[r2SCAN] Nb2VS4 [C2/m]: free-carrier plasma frequency = 1.63 eV, RMS Fermi velocity = 2.59 ×10⁵ m/s, bulk resistivity × electron mean free path = 53.6 ×10⁻¹⁶ Ω m², minimum unscreened plasma frequency = 0.90 eV, ωp,max = 2.23 eV, product of bulk resistivity and mean free path (ρ0λ) along the optimal axis = 32.2 ×10⁻¹⁶ Ω m²
[r2SCAN] Y3RhIr2Zn2In [Amm2]: free-carrier plasma frequency = 3.41 eV, RMS Fermi velocity = 3.84 ×10⁵ m/s, bulk resistivity × electron mean free path = 17.7 ×10⁻¹⁶ Ω m², minimum unscreened plasma frequency = 3.12 eV, ωp,max = 3.60 eV, product of bulk resistivity and mean free path (ρ0λ) along the optimal axis = 14.6 ×10⁻¹⁶ Ω m²
[r2SCAN] tetragonal Au3Mg5 [I4/mcm]: free-carrier plasma frequency = 4.82 eV, RMS Fermi velocity = 9.44 ×10⁵ m/s, bulk resistivity × electron mean free path = 21.0 ×10⁻¹⁶ Ω m², minimum unscreened plasma frequency = 4.70 eV, ωp,max = 4.88 eV, product of bulk resistivity and mean free path (ρ0λ) along the optimal axis = 21.0 ×10⁻¹⁶ Ω m²
[r2SCAN] tetragonal Co2Ga5Zn [P4_2/m]: free-carrier plasma frequency = 2.22 eV, RMS Fermi velocity = 3.73 ×10⁵ m/s, bulk resistivity × electron mean free path = 52.1 ×10⁻¹⁶ Ω m², minimum unscreened plasma frequency = 2.00 eV, ωp,max = 2.62 eV, product of bulk resistivity and mean free path (ρ0λ) along the optimal axis = 38.1 ×10⁻¹⁶ Ω m²
[r2SCAN+U] tetragonal Cl5F4Pu4 [I4/m]: free-carrier plasma frequency = 0.55 eV, RMS Fermi velocity = 0.48 ×10⁵ m/s, bulk resistivity × electron mean free path = 86.3 ×10⁻¹⁶ Ω m², minimum unscreened plasma frequency = 0.39 eV, ωp,max = 0.78 eV, product of bulk resistivity and mean free path (ρ0λ) along the optimal axis = 42.5 ×10⁻¹⁶ Ω m²
[r2SCAN+rVV10] Y4SbSe3 [Cmmm]: free-carrier plasma frequency = 4.06 eV, RMS Fermi velocity = 6.14 ×10⁵ m/s, bulk resistivity × electron mean free path = 19.5 ×10⁻¹⁶ Ω m², minimum unscreened plasma frequency = 3.88 eV, ωp,max = 4.22 eV, product of bulk resistivity and mean free path (ρ0λ) along the optimal axis = 17.8 ×10⁻¹⁶ Ω m²
[r2SCAN] hexagonal Ga3Y5 [P6_3/mcm]: free-carrier plasma frequency = 1.73 eV, RMS Fermi velocity = 1.78 ×10⁵ m/s, bulk resistivity × electron mean free path = 33.8 ×10⁻¹⁶ Ω m², minimum unscreened plasma frequency = 1.45 eV, ωp,max = 2.18 eV, product of bulk resistivity and mean free path (ρ0λ) along the optimal axis = 21.5 ×10⁻¹⁶ Ω m²
[r2SCAN] monoclinic AgAs2Pd8 [C2/m]: free-carrier plasma frequency = 3.88 eV, RMS Fermi velocity = 4.73 ×10⁵ m/s, bulk resistivity × electron mean free path = 16.7 ×10⁻¹⁶ Ω m², minimum unscreened plasma frequency = 3.72 eV, ωp,max = 4.16 eV, product of bulk resistivity and mean free path (ρ0λ) along the optimal axis = 14.8 ×10⁻¹⁶ Ω m²
[r2SCAN] trigonal Ba2Ga7Mg12 [P-3]: free-carrier plasma frequency = 3.06 eV, RMS Fermi velocity = 4.24 ×10⁵ m/s, bulk resistivity × electron mean free path = 24.2 ×10⁻¹⁶ Ω m², minimum unscreened plasma frequency = 2.49 eV, ωp,max = 3.97 eV, product of bulk resistivity and mean free path (ρ0λ) along the optimal axis = 15.2 ×10⁻¹⁶ Ω m²
[r2SCAN] Sr2IrAl2 [R-3m]: free-carrier plasma frequency = 3.78 eV, RMS Fermi velocity = 5.11 ×10⁵ m/s, bulk resistivity × electron mean free path = 20.3 ×10⁻¹⁶ Ω m², minimum unscreened plasma frequency = 2.22 eV, ωp,max = 4.36 eV, product of bulk resistivity and mean free path (ρ0λ) along the optimal axis = 16.3 ×10⁻¹⁶ Ω m²
[r2SCAN] rhombohedral AlCa4Ga2 [R-3m]: free-carrier plasma frequency = 3.11 eV, RMS Fermi velocity = 5.41 ×10⁵ m/s, bulk resistivity × electron mean free path = 27.9 ×10⁻¹⁶ Ω m², minimum unscreened plasma frequency = 2.69 eV, ωp,max = 3.30 eV, product of bulk resistivity and mean free path (ρ0λ) along the optimal axis = 24.9 ×10⁻¹⁶ Ω m²
[r2SCAN+rVV10] tetragonal BiPd5Se2 [I4/mmm]: free-carrier plasma frequency = 4.37 eV, RMS Fermi velocity = 5.42 ×10⁵ m/s, bulk resistivity × electron mean free path = 14.2 ×10⁻¹⁶ Ω m², minimum unscreened plasma frequency = 2.50 eV, ωp,max = 5.06 eV, product of bulk resistivity and mean free path (ρ0λ) along the optimal axis = 10.6 ×10⁻¹⁶ Ω m²
[r2SCAN] Ir5Pt [P4/mmm]: free-carrier plasma frequency = 8.33 eV, RMS Fermi velocity = 6.09 ×10⁵ m/s, bulk resistivity × electron mean free path = 4.64 ×10⁻¹⁶ Ω m², minimum unscreened plasma frequency = 7.42 eV, ωp,max = 8.75 eV, product of bulk resistivity and mean free path (ρ0λ) along the optimal axis = 4.16 ×10⁻¹⁶ Ω m²
[r2SCAN] monoclinic Au8Ga3La3 [C2/m]: free-carrier plasma frequency = 3.42 eV, RMS Fermi velocity = 4.58 ×10⁵ m/s, bulk resistivity × electron mean free path = 20.8 ×10⁻¹⁶ Ω m², minimum unscreened plasma frequency = 2.69 eV, ωp,max = 4.17 eV, product of bulk resistivity and mean free path (ρ0λ) along the optimal axis = 14.3 ×10⁻¹⁶ Ω m²
[r2SCAN] orthorhombic AgAs2Pd5 [Immm]: free-carrier plasma frequency = 4.10 eV, RMS Fermi velocity = 4.99 ×10⁵ m/s, bulk resistivity × electron mean free path = 15.6 ×10⁻¹⁶ Ω m², minimum unscreened plasma frequency = 3.61 eV, ωp,max = 4.57 eV, product of bulk resistivity and mean free path (ρ0λ) along the optimal axis = 12.8 ×10⁻¹⁶ Ω m²
[r2SCAN+U] PbMn3(BO3)4 [R32]: free-carrier plasma frequency = 1.16 eV, RMS Fermi velocity = 1.80 ×10⁵ m/s, bulk resistivity × electron mean free path = 66.6 ×10⁻¹⁶ Ω m², minimum unscreened plasma frequency = 1.05 eV, ωp,max = 1.36 eV, product of bulk resistivity and mean free path (ρ0λ) along the optimal axis = 47.9 ×10⁻¹⁶ Ω m²